DFT results

Calculations on tetragonal Y2Mg17Ru4 (space group I-42m, no. 121) with r²SCAN yield a unit cell volume (Z = 2) of 982.6 Å³ and a volume per atom of 21.36 Å³.
With GGA-PBEsol, we obtain for orthorhombic HfNb3Mo2Ge4 (space group Amm2, no. 38) a unit cell volume (Z = 2) of 324.2 Å³ and a volume per atom of 16.21 Å³.
Calculations on hexagonal TiTaB4 (space group P6/mmm, no. 191) with r²SCAN yield a unit cell volume of 52.80 Å³ and a number of formula units Z of 1.
With GGA-PBEsol, we obtain for orthorhombic NaLiBaCa5N2 (space group Amm2, no. 38) a unit cell volume (20 atoms) of 601.4 Å³ and a volume per atom of 30.07 Å³.